DFT results

With DFT-LDA, we obtain for HfTiSi2O8 (space group No. 1) (remark: doubtful: it includes the strain energy of another functional's geometry) a mixing enthalpy with respect to C2 TiSiO4 and C2 HfSiO4 of -1.628 meV atom⁻¹.